| Formula | Symmetry | Functional | Result |
|---|---|---|---|
| monoclinic Na2CaPuO4 | P2/m, monoclinic | r²SCAN+U | total magnetic moment per formula unit 0.00 μB |
| CsCl-type LiAu | Pm-3m, cubic | r2SCAN | net magnetic moment 0.00 μB per formula unit |